crystal  symmetry  functional  result
trigonal CaCd2Sb2(0001) with a cubic Cr(111) overlayer  -  r2SCAN+rVV10  shortest nearest-neighbour distance across the interface 2.64 Å; interface dipole Δ -0.06 eV
rhombohedral ZnAlSbTe  #160  HSE06+SOC  undoped thermopower S at 900 K with relaxation time inversely proportional to the DOS -377 uV/K